{"formula": "C7H3N3O4", "sg": "Pbcn", "xc": "r²SCAN+rVV10", "nearest neighbours (C–H) [Å]": 1.08, "nearest neighbours (C–N) [Å]": 1.16, "nearest neighbours (O–N) [Å]": 1.22, "nearest neighbours (C–C) [Å]": 1.38}
{"formula": "Rb3AgO3", "sg": "P-1", "xc": "r2SCAN", "nearest neighbours (Ag–O) [Å]": 1.99, "nearest neighbours (Rb–O) [Å]": 2.70}